Formula & Space group & Theory & Drude plasma energy ħΩ_p [eV] & rms electron group velocity at E$_{F}$ [×10⁵ m/s] & ρ·λ [×10⁻¹⁶ Ω m²] & Minimum plasma frequency [eV] & Maximum plasma frequency [eV] & ρ × λ (best axis) [×10⁻¹⁶ Ω m²] \\
\hline
CaAu$_{6}$Ge$_{2}$ & P4/mmm & DFT (r2SCAN) & 5.63 & 8.74 & 14.2 & 5.11 & 5.88 & 13.3 \\
Au$_{4}$Zn$_{4}$Sn & I4/m & DFT (r2SCAN) & 7.12 & 10.8 & 10.9 & 7.04 & 7.29 & 10.7 \\